Simulation summary

Ti-Nb-Pt compound Ti₂NbPt₆ (Immm) by DFT (r2SCAN) → unit cell volume 277.9 Å³, number of formula units Z 2, volume per atom 15.44 Å³
Ba-Pd-Cu compound Ba₂PdCu (R3m) by SevenNet-0 (machine-learned potential) → unit cell volume (hexagonal axes, Z = 3) 453.1 Å³
Mg2Ti (P-3m1) by optB86b-vdW → unit cell volume (Z = 1) 59.58 Å³
WMo3 (P4/nmm) by DFT (PBEsol) → unit cell volume 123.4 Å³, number of formula units Z 2, volume per atom 15.42 Å³
Sc-Al compound Sc₃Al (Pm3̄m) by PET-OMat-S (machine-learned potential) → unit cell volume 87.02 Å³, number of formula units Z 1
Ir2GaAl (Fm-3m) by r²SCAN+rVV10 → unit cell volume 216.2 Å³, number of atoms in the cell 16
HfZrSi₂O₈ (P2) by DFT (PBEsol) → unit cell volume 133.3 Å³, number of formula units Z 1, volume per atom 11.11 Å³
Sr₃Sb₂Te₂S₄ (R3̄m) by r²SCAN+rVV10 → unit cell volume (hexagonal axes, 33 atoms) 945.1 Å³, volume per atom 28.64 Å³